{"formula": "GdB6", "sg": "Pm-3m", "experimental value": "bulk modulus = 190 GPa (single crystal, 298 K, X-ray compression)", "xc": "PBE+D3", "bulk modulus B_0 [GPa]": 176}
{"formula": "YThCo2", "sg": "I41md", "xc": "r2SCAN", "magnetization M [μB per atom]": 0.00}
{"formula": "Ti4FePd3", "sg": "P4/mmm", "case": "(110) surface, film 10.0 angstroms in thickness", "xc": "HSE06", "DOS within ~0.2 eV of E_F [states/eV per atom]": 0.614}
{"formula": "CsPbYI6", "sg": "P312", "xc": "r²SCAN+rVV10", "principal EFG component V_zz at the Y site [×10²¹ V/m²]": -1.12, "asymmetry parameter of the electric field gradient at Y": 0.00, "principal EFG component V_zz at the I site [×10²¹ V/m²]": -16.2, "asymmetry parameter of the electric field gradient at I": 0.47, "I quadrupolar coupling magnitude [MHz]": 269, "position of the highest-frequency peak in the iodine NQR spectrum [MHz]": 77.8}